| formula | symmetry | case | theory | remark | surface energy γ [J m⁻²] |
|---|---|---|---|---|---|
| Sc3Ag4Al4 | Immm | (100) surface | DFT (r2SCAN) | - | 1.3 |
| hexagonal titanium diboride (10-12) | - | - | DFT (PBEsol) | - | 4.1 |
| Hf2Zr2TiN5 | I4mm | (110) surface, 6.7 Å film | DFT (PBEsol) | - | 1.6 |
| Nb5VW4 (101) | #123 | 6.3 Å film | r2SCAN+rVV10 | - | 3.7 |
| V6MnSi (201) | #200 | - | DFT (r2SCAN) | - | 2.8 |
| Hf2B3 (100) | #63 | 5.2 Å film | DFT (PBEsol) | - | 3.7 |
| Rb2CuBr5 (211) | #107 | - | r2SCAN+rVV10 | may be polar | 0.2 |
| perovskite sodium antimonate (010) | #62 | - | DFT (r2SCAN) | may be polar | 1.6 |
| PdTl (10-11) | #194 | - | DFT (r2SCAN) | perhaps lowered by a distortion | 0.2 |
| Os4Al13 (001) | #12 | top layer Al, then Al and Al | DFT (r2SCAN) | - | 1.7 |
| Fe13Si2 (10-1) | #2 | - | DFT (r2SCAN) | - | 2.5 |
| Zr2Ti3Si4 (010) | #14 | 10.2 Å film | DFT (PBEsol) | - | 2.6 |
| CaCu2In (331) | #225 | - | DFT (r2SCAN) | - | 0.8 |
| AgCd2InS4 (001) | #8 | - | DFT (r2SCAN) | - | 0.4 |
| beta-mercury sulfide (211) | - | - | r2SCAN+rVV10 | - | 0.3 |
| Mn3Fe (100) | #139 | 8.7 Å film | DFT (PBEsol) | doubtful | 3.5 |